Computed values

HfGeSi [C2/c]
functional: WC
cell volume (Z = 4): 200.0 Å³

ordered Mg0.25Hg0.75O [#2]
functional: r2SCAN+rVV10
cell volume: 112.8 Å³
number of atoms in the cell: 8